DFT results

Mn2Fe3Pt2Pd (space group Pmm2) was studied in DFT-r2SCAN (remark: not the ground state; doubtful: it relaxed to a cell whose proportions differ from the given one's by over 8%), where its cell volume equals 112.6 Å³, its number of atoms in the cell equals 8 and its volume per atom equals 14.07 Å³.

BaIr$_2$As$_2$ (space group I4/mmm, #139) was studied in DFT-r2SCAN, where its volume of the conventional unit cell equals 215.0 Å³, its number of formula units Z equals 2 and its volume per atom equals 21.50 Å³.

Co4C (space group Pm-3m) was studied in DFT-PBE, where its volume of the conventional unit cell equals 51.81 Å³ and its number of formula units Z equals 1.

Within PET-OMat-S (machine-learned potential), Zr$_2$SiGeO$_8$ (space group I$\bar{4}$, #82) is found to have a unit cell volume of 250.1 Å³ and a number of formula units Z of 2.

GaAl$_2$PAs$_2$ (space group Imm2, #44) was studied in PET-MAD-S 1.6 (machine-learned potential), where its unit-cell volume equals 264.4 Å³, its number of atoms in the cell equals 12 and its volume per atom equals 22.03 Å³.

Within DFT-r2SCAN, Sr$_3$AlO$_4$F (space group I4/mcm, #140) is found to have a cell volume (36 atoms) of 509.0 Å³.

Within LAK, AlB2-type chromium diboride is found to have a unit cell volume (3 atoms) of 24.19 Å³ and a volume per atom of 8.064 Å³.

VCuSi2 (space group Pmma) was studied in DFT-r2SCAN, where its unit cell volume equals 200.6 Å³ and its number of formula units Z equals 4.

Within Stillinger-Weber (force field), Zn2SeTe (space group P3m1) is found to have a unit cell volume of 102.6 Å³ and a number of formula units Z of 1.

Within DFT-r2SCAN, Y$_2$Ni$_3$Cu$_4$ (space group Fmmm, #69) is found to have a unit cell volume of 520.2 Å³ and a number of atoms in the cell of 36.

Rb$_2$Ag$_4$Co$_2$O$_5$ (space group P2$_1$/c, #14) was studied in PBE+U, where its conventional cell volume equals 572.8 Å³, its number of atoms in the cell equals 26 and its volume per atom equals 22.03 Å³.

Within DFT-r2SCAN, W$_2$GeAs$_3$ (space group P$\bar{4}$m2, #115) is found to have a unit cell volume (Z = 1) of 101.3 Å³.

Within DFT-PBEsol, DyPtSb (space group I$\bar{4}$m2, #119) is found to have a volume of the unit cell (6 atoms) of 140.0 Å³.

Sr4Fe6PoO12Te (space group I4mm) was studied in DFT-r2SCAN, where its unit cell volume (48 atoms) equals 947.0 Å³.

Cr$_4$GeAsN$_2$ (space group P$\bar{6}$m2, #187) was studied in DFT-r2SCAN, where its cell volume equals 95.52 Å³ and its number of atoms in the cell equals 8.

Within r2SCAN+rVV10, CsPI3 (space group P21/c) is found to have a unit-cell volume (Z = 4) of 842.8 Å³.

Hg3Zn3Te4Se2 (space group Cm) was studied in DFT-PBEsol, where its cell volume equals 701.1 Å³ and its number of atoms in the cell equals 24.

Within SevenNet-l3i5 (machine-learned potential), PZO (space group P4mm, #99) is found to have a unit-cell volume of 76.02 Å³ and a number of formula units Z of 1.

selenium hexafluoride (space group R$\bar{3}$, #148) was studied in r2SCAN+rVV10, where its unit cell volume (hexagonal axes, 21 atoms) equals 269.2 Å³.

Within PET-OMat-S (machine-learned potential), ScCuOS (space group P4/nmm, #129) is found to have a cell volume V (8 atoms) of 110.4 Å³.

Within DFT-PBEsol, CoMo (space group Pm$\bar{3}$m, #221) (remark: not the ground state) is found to have a unit cell volume (2 atoms) of 25.94 Å³ and a volume per atom of 12.97 Å³.

Within DFT-HSE06, ordered PbZr$_{0.2}$Ti$_{0.8}$O$_3$ (space group Cmm2, #35) is found to have a conventional cell volume of 685.5 Å³ and a number of atoms in the cell of 50.

Within DFT-r2SCAN, MgZn2HgTe4 (space group I-4) is found to have a conventional cell volume of 502.7 Å³ and a number of formula units Z of 2.

Within PET-OMat-S (machine-learned potential), La$_3$Pt$_6$CuAu$_2$ (space group C2/m, #12) is found to have a volume of the unit cell of 465.8 Å³, a number of atoms in the cell of 24 and a volume per atom of 19.41 Å³.

Within r2SCAN+rVV10, LaTiAs$_2$ (space group P4/nmm, #129) is found to have a unit-cell volume (8 atoms) of 194.6 Å³ and a volume per atom of 24.33 Å³.

K$_2$Cu$_9$S$_7$ (space group Imm2, #44) was studied in DFT-r2SCAN, where its unit cell volume (Z = 2) equals 623.5 Å³.

L12 SnPd$_3$ was studied in BLYP, where its volume of the unit cell (4 atoms) equals 71.12 Å³.

Within DFT-PBEsol, PtSn$_4$ (space group Ccce, #68) is found to have a cell volume of 468.8 Å³ and a number of formula units Z of 4.

Within GFN1-xTB (tight binding), ordered Ga$_{0.75}$Al$_{0.25}$N (space group P3m1, #156) is found to have a volume of the unit cell of 102.6 Å³, a number of atoms in the cell of 8 and a volume per atom of 12.82 Å³.

Within DFT-PBE, CdZnTe$_2$ (space group P$\bar{4}$m2, #115) is found to have a unit-cell volume of 131.0 Å³ and a number of formula units Z of 1.

Rb$_2$TaO$_3$(OH) (space group P1, #1) was studied in DFT-r2SCAN, where its unit cell volume (8 atoms) equals 120.2 Å³ and its volume per atom equals 15.02 Å³.

titanium monoxide (space group P6$_3$/mmc, #194) was studied in DFT-PBEsol, where its unit cell volume (4 atoms) equals 37.40 Å³.